First-principles data

| compound | space group | theory | remark | result |
|---|---|---|---|---|
| Heusler NbCo2Al | Fm-3m | SevenNet-0 (machine-learned potential) | - | unit cell volume 212.9 Å³; number of formula units Z 4; volume per atom 13.31 Å³ |
| P5 Y1 | P2₁/m | HSE06 | - | unit-cell volume (Z = 2) 242.8 Å³ |
| Sn1 Te20 Zn19 | I4̄ | r2SCAN+rVV10 | - | cell volume 2310 Å³; number of atoms in the cell 80; volume per atom 28.88 Å³ |
| spinel HgAl₂S₄ | - | HSE06 | - | cell volume 1094 Å³; number of atoms in the cell 56 |
| La3C2Br3 | C2221 | r2SCAN+rVV10 | - | conventional cell volume (Z = 16) 3384 Å³; volume per atom 26.44 Å³ |
| Cu2 Ni6 Zn1 | Fmmm | HSE12s | doubtful: it relaxed to a cell whose proportions differ from the given one's by over 8% | cell volume V (Z = 4) 457.0 Å³ |
| Rh1 Ta1 | Cmcm | LDA | - | unit-cell volume (8 atoms) 123.3 Å³ |
| Al1 In1 Sb2 | P4̄m2 | r²SCAN | - | volume of the conventional unit cell 128.9 Å³; number of formula units Z 1 |
| corundum-type Mg₄Ta₂O₉ | P3̄c1 | HSE06 | - | unit cell volume (30 atoms) 322.6 Å³ |
| YBO3 | Pnma | r2SCAN+rVV10 | - | cell volume (Z = 4) 237.8 Å³ |
| Bi1 Li2 O6 V1 | R3 | r2SCAN+rVV10 | - | volume of the unit cell (hexagonal axes, Z = 3) 324.7 Å³ |
| gamma-Co₂SiO₄ | - | rigid-ion Morse (force field) | - | unit cell volume (56 atoms) 542.8 Å³ |
| In2 K1 Sb2 | C2/m | r2SCAN+rVV10 | - | conventional cell volume (10 atoms) 337.4 Å³; volume per atom 33.74 Å³ |
| Ga1 Pt3 Sb1 | P4/nmm | r²SCAN | - | unit cell volume 177.0 Å³; number of formula units Z 2 |
| Cd2 Hg1 S1 Te2 | Imm2 | LDA | - | unit cell volume (12 atoms) 356.5 Å³ |
| Sn1 Te2 | I4/mmm | optB88-vdW | - | unit cell volume (12 atoms) 390.6 Å³ |